- tetragonal Ta8 V1 [I4/mmm]: HISS electronic density of states near the Fermi level (within about 0.2 eV) 1.087 states/eV per atom